Computed values

CaYPTe (R3m, rhombohedral) / SevenNet-0 (machine-learned potential) / unit-cell volume (hexagonal axes) 330.9 Å³ / number of formula units Z 3
cubic aluminum phosphide / LDA / unit-cell volume 160.0 Å³ / number of formula units Z 4
ScAlNb2O8 (P2, monoclinic) / GGA-PBEsol / unit-cell volume (12 atoms) 129.3 Å³
NbP (I41md) / r²SCAN / unit-cell volume 128.9 Å³ / number of atoms in the cell 8
Y3AsS (P2_1/m, monoclinic) / HSE / unit-cell volume (Z = 2) 251.9 Å³
In2AlCrS6 (C2/c, monoclinic) / r²SCAN / unit-cell volume 835.6 Å³ / number of atoms in the cell 40
TaNbC2 (P4/mmm, tetragonal) / GGA-PBE / unit-cell volume 44.91 Å³ / number of formula units Z 1
AgGaGeSe4 (I-4, tetragonal) / r²SCAN / unit-cell volume 357.0 Å³ / number of atoms in the cell 14
NaSr3IrO6 (R-3c) / GGA-PBEsol / unit-cell volume (hexagonal axes) 911.2 Å³ / number of atoms in the cell 66 / volume per atom 13.81 Å³
CdFe2S4 (I-4) / r2SCAN+rVV10 / unit-cell volume (Z = 2) 307.3 Å³ / volume per atom 21.95 Å³
Ba2CdIn (Fm-3m, cubic) / GGA-PBEsol / unit-cell volume 576.4 Å³ / number of atoms in the cell 16
LiSr2InSb2 (Pmn2_1, orthorhombic) / GGA-PBE / unit-cell volume (Z = 2) 372.1 Å³ / volume per atom 31.01 Å³
lithium zinc iodide (Pmn2_1, orthorhombic) / r2SCAN+rVV10 / unit-cell volume 477.8 Å³ / number of atoms in the cell 14
Hf3In (I4/mmm, tetragonal) / r²SCAN / unit-cell volume (8 atoms) 174.2 Å³
Ba6SeSTe4 (C2/m, monoclinic) / PET-MAD-S 1.6 (machine-learned potential) / unit-cell volume 969.2 Å³ / number of atoms in the cell 24
SnSi3 (R3m, rhombohedral) / PET-OMat-S (machine-learned potential) / unit-cell volume (hexagonal axes) 287.1 Å³ / number of formula units Z 3
FeCo3Ir4 (I4/mmm, tetragonal) / r²SCAN / unit-cell volume 204.8 Å³ / number of formula units Z 2
TaNbN (P4/nmm, tetragonal) / r²SCAN / unit-cell volume (6 atoms) 78.71 Å³
half-Heusler TiNiSn (F-43m) / PET-OMat-S+D3(BJ) (machine-learned potential) / unit-cell volume 202.4 Å³ / number of formula units Z 4
LaHfSbO6 (P312, trigonal) / PET-MAD-S 1.6 (machine-learned potential) / unit-cell volume (Z = 1) 129.6 Å³
Cd3Zn2O5 (R-3m, rhombohedral) / GGA-PBEsol / unit-cell volume (hexagonal axes) 346.9 Å³ / number of atoms in the cell 30
NaPaBrCl4 (C2/m) / r2SCAN+rVV10 / unit-cell volume (28 atoms) 930.4 Å³
AsSeBr (P3m1) / r2SCAN+D3(BJ) / unit-cell volume (Z = 1) 77.05 Å³
TaNbO2I4 (Pmn2_1, orthorhombic) / HSE / unit-cell volume 480.2 Å³ / number of atoms in the cell 16